Ag2 Mo1 Pd5 in I4/mmm was studied in MACE-MPA-0 (machine-learned potential), where its volume of the unit cell equals 254.3 Å³, its number of atoms in the cell equals 16 and its volume per atom equals 15.90 Å³.

Within DFT-r2SCAN, Ga2 Se2 Te1 in P1 is found to have a volume of the unit cell of 276.1 Å³ and a number of formula units Z of 2.

Pt3 Sr1 Tl2 in P6/mmm was studied in PET-MAD-S 1.6 (machine-learned potential), where its volume of the unit cell (Z = 1) equals 130.8 Å³.

Ba1 Cs2 H4 in I4/mmm was studied in TPSS, where its volume of the unit cell equals 421.8 Å³ and its number of formula units Z equals 2.

As1 Cu1 K4 Li1 Sb1 in Cm was studied in DFT-PBEsol, where its volume of the unit cell (Z = 2) equals 490.4 Å³.

claudetite (As$_{2}$O$_{3}$) was studied in RPBE (remark: it relaxed far from the starting structure), where its volume of the unit cell (Z = 4) equals 477.2 Å³.

Si was studied in modified Tersoff (force field), where its volume of the unit cell equals 160.0 Å³ and its number of atoms in the cell equals 8.

Within rev-vdW-DF2, NaLa2BiSeS in P-3m1 is found to have a volume of the unit cell (12 atoms) of 357.0 Å³ and a volume per atom of 29.75 Å³.

Within DFT-r2SCAN, Cu1 Ni1 S1 Se1 in R3m is found to have a volume of the unit cell (hexagonal axes, Z = 3) of 218.2 Å³.

Within r2SCAN+SOC, NbMo7 in Im-3m is found to have a volume of the unit cell (16 atoms) of 254.3 Å³.

Cd1 Ni1 in P4/mmm was studied in DFT-r2SCAN, where its volume of the unit cell equals 29.30 Å³ and its number of atoms in the cell equals 2.

Ag1 In5 Ni3 in I$\bar{4}$m2 was studied in DFT (LDA), where its volume of the unit cell equals 326.2 Å³, its number of formula units Z equals 2 and its volume per atom equals 18.12 Å³.

rutile-type OsO$_{2}$ was studied in r2SCAN0, where its volume of the unit cell (Z = 2) equals 63.78 Å³.

C$_{6}$H$_{4}$CdN$_{2}$O$_{4}$S$_{3}$ in P2$_{1}$2$_{1}$2$_{1}$ was studied in r2SCAN+rVV10, where its volume of the unit cell (80 atoms) equals 965.6 Å³.

Cu1 Mo1 O4 in I$\bar{4}$ was studied in r2SCAN+U, where its volume of the unit cell (12 atoms) equals 189.8 Å³.

Within PET-OMat-S (machine-learned potential), Al7 As6 P1 in Imm2 is found to have a volume of the unit cell of 647.9 Å³ and a number of atoms in the cell of 28.

Within DFT (LDA), ordered Sr$_{0.5}$Ba$_{0.5}$Br in R$\bar{3}$m is found to have a volume of the unit cell (hexagonal axes, 12 atoms) of 511.8 Å³ and a volume per atom of 42.65 Å³.

Within DFT-PBEsol, As1 In8 O8 in Fm$\bar{3}$m is found to have a volume of the unit cell of 1166 Å³ and a number of formula units Z of 4.

Hf3Zr2C5 in I4/mmm was studied in DFT-PBEsol, where its volume of the unit cell equals 248.5 Å³ and its number of atoms in the cell equals 20.

Within revPBE+D3(BJ), BiSb3Se2Te3S in Cm is found to have a volume of the unit cell of 566.9 Å³, a number of atoms in the cell of 20 and a volume per atom of 28.34 Å³.

Ba1 Ge2 Mg1 Pt1 in I$\bar{4}$m2 was studied in SOGGA11, where its volume of the unit cell equals 226.5 Å³ and its number of formula units Z equals 2.

Au1 Cu1 Pt7 in Imm2 was studied in PET-OMAD-S (machine-learned potential), where its volume of the unit cell (18 atoms) equals 267.3 Å³.

Within SevenNet-0 (machine-learned potential), O4 Si1 Ti1 in P2 is found to have a volume of the unit cell (Z = 3) of 305.4 Å³.

ZrS2 in P42/nmc was studied in DFT (LDA), where its volume of the unit cell equals 117.6 Å³ and its number of atoms in the cell equals 6.

Ge2 Hf1 O6 in C2/c was studied in DFT-HSE06, where its volume of the unit cell (Z = 4) equals 508.7 Å³.

Within DFT-PBEsol, In3 Mg2 Pd2 in C2/m is found to have a volume of the unit cell (14 atoms) of 279.6 Å³.

Within PET-OMat-S (machine-learned potential), Ca2H3Br in P-3m1 is found to have a volume of the unit cell (6 atoms) of 91.53 Å³ and a volume per atom of 15.25 Å³.

O12 Si5 Ti1 in P1 was studied in DFT-r2SCAN, where its volume of the unit cell equals 307.4 Å³ and its number of formula units Z equals 1.

Ta2In in P4/nmm was studied in r2SCAN+rVV10, where its volume of the unit cell equals 116.2 Å³, its number of atoms in the cell equals 6 and its volume per atom equals 19.36 Å³.

Ag3GeS4 in Pmn21 was studied in DFT-PBEsol, where its volume of the unit cell equals 344.0 Å³ and its number of atoms in the cell equals 16.

C1 O4 Sn1 in C2/m was studied in DFT-r2SCAN, where its volume of the unit cell (24 atoms) equals 315.9 Å³.

Within PET-OMat-S (machine-learned potential), Ge2 Ir3 Si1 V3 in P$\bar{6}$2m is found to have a volume of the unit cell of 132.0 Å³ and a number of atoms in the cell of 9.